We ran r²SCAN+rVV10 on Fe2I5Br (Cm, No. 8) (remark: doubtful) and found that its m_h* (harmonic average over directions) is 0.614 m0.
When xenon (Im-3m, No. 229) (shear strain of +2.4% between the [001] and [110] directions) is calculated with r²SCAN+D3(BJ) (remark: doubtful), the m_h* (harmonic average over directions) is 1.621 m0.
When SrZn2P2 (P-3m1) (at 12 GPa) is calculated with PBEsol+D3(BJ), the m_h* (harmonic average over directions) is 0.213 m0.
We ran r²SCAN on TaScBa2O6 (P4/mmm, No. 123) (remark: doubtful) and found that its m_h* (harmonic average over directions) is 1.663 m0.
We ran LDA on HgAg2SiS3Se (Cm, No. 8) (remark: doubtful: the gap is so narrow that the bands may be inverted) and found that its m_h* (harmonic average over directions) is 0.904 m0.
When InAgFr2Cl6 (Fm-3m, No. 225) is calculated with PBEsol+SOC (remark: doubtful), the m_h* (harmonic average over directions) is 0.688 m0.
When FeScSrBaO6 (F-43m, No. 216) is calculated with r²SCAN (remark: not the ground state; doubtful), the m_h* (harmonic average over directions) is 1.252 m0.
When TiSi3O8 (P2/m) (+1% biaxial strain in the (001) plane) is calculated with r²SCAN, the m_h* (harmonic average over directions) is 1.506 m0, the strain-induced change in total energy is 2.523 meV atom⁻¹ and the average in-plane normal stress (+ tensile, − compressive) is 5.144 GPa.
When Cu3KRbCsAsP (R3m, No. 160) (superlattice with 1/1 periodicity) is calculated with LDA, the m_h* (harmonic average over directions) is 1.065 m0.
When InNa4I5 (Immm, No. 71) is calculated with r²SCAN+D4, the m_h* (harmonic average over directions) is 0.501 m0.
We ran GGA-PBEsol on layered LiCrO2 (R-3m) (-0.8% uniaxial strain along [0001]) (remark: not the ground state; doubtful) and found that its m_h* (harmonic average over directions) is 3.543 m0.